Calculations on BAs$_3$N (space group P1, triclinic) with r2SCAN meta-GGA yield a calculated density of 3.68 g cm⁻³ and an E$_{coh}$ per atom of 4.43 eV/atom.

Calculations on RbS2AtO8 (space group C2/m) with r2SCAN meta-GGA yield a 4p orbital population per Rb atom (occupied states) of 6.0, an occupied Rb 4p band centre relative to the VBM of -8.09 eV, a 3p orbital population per S atom (occupied states) of 1.2, an occupied S 3p band centre relative to the VBM of -6.24 eV, a 6p orbital population per At atom (occupied states) of 3.2 and an occupied At 6p band centre relative to the VBM of -2.73 eV.

Calculations on Al2HfO5 (space group Cmcm) with r2SCAN meta-GGA yield an elastic shear modulus of 85 GPa and an elastic modulus (E) of 220 GPa.

Calculations on the neutral Co vacancy (VCo) in RhCoP (space group P4/nmm, tetragonal) (24-atom simulation cell) with r2SCAN meta-GGA yield a mean outward NN displacement Δr around the defect of -0.044 Å and a maximum host-atom displacement of 0.079 Å.

With r2SCAN meta-GGA, we obtain for Rb$_2$PbPdF$_6$ (space group Fm$\bar{3}$m, cubic) a net spin moment of 0.0 μB/atom.

Calculations on RbLiZnBr$_4$ (space group P2$_1$/m, monoclinic) with r2SCAN+rVV10 yield a principal component of the electric field gradient at the rubidium site of -1.93 ×10²¹ V/m², a quadrupole asymmetry parameter for rubidium of 0.03, a magnitude of the Rb quadrupole coupling constant of 6.22 MHz, a highest Rb NQR frequency of 3.11 MHz, a principal component of the electric field gradient at the lithium site of -0.074 ×10²¹ V/m² and a quadrupole asymmetry parameter for lithium of 0.71.

With r2SCAN+rVV10, we obtain for Hg$_4$I (space group C2/m, monoclinic) a C$_{abs}$/V of a small sphere in water (400–700 nm) of 11 μm²/μm³ and a C$_{abs}$/V of a small sphere in water (700–1350 nm) of 6.3 μm²/μm³.

Calculations on RbUBr6 (space group R-3) with r2SCAN+rVV10 shifted to the HSE06 gap yield a zero-frequency electronic refractive index of 1.95, an electronic part of the relative permittivity (ε$_{el}$) of 3.82, an index of refraction n for 589 nm light of 2.05, a birefringence Δn at long wavelengths of 0.028, a birefringence value (Δn) at λ = 589 nm of 0.033 and a constringence of 12.

Calculations on AgSbOS (space group Pbcm, orthorhombic) with r2SCAN meta-GGA yield a computed lowest direct energy gap with spin–orbit effects of 1.73 eV.

With PET-OMat-S (machine-learned potential), we obtain for Ca2CdBi2 (space group Cmc21) (remark: without LO-TO splitting) an ω$_{max}$(Γ) of 204 1/cm.

With r2SCAN meta-GGA, we obtain for Y$_2$Co$_2$Ge$_2$C (space group C2/m, monoclinic) (remark: metallic, and in good metals electrons carry most of the heat) a B/G of 1.67, a speed of longitudinal sound waves of 5.61 km/s, a shear-wave speed c$_s$ of 3.24 km/s, a v$_m$ of 3.59 km/s, a Debye temperature T$_D$ of 424 K and a theoretical minimum κ$_L$ of 1.1 W m⁻¹ K⁻¹.

Calculations on AgCu$_3$F$_6$ (space group C2/m, monoclinic) with HSE06 hybrid DFT yield a computed spin-resolved band gap (one channel) of 2.39 eV.